compound	symmetry	theory	gap slope with pressure [meV/GPa]	calculated gap slope with log volume [eV]	calculated least direct gap slope with log volume [eV]	hydrostatic bulk modulus [GPa]
Cd(H2PO2)2	#15	r²SCAN+rVV10	1.3	-0.03	-0.01	23.9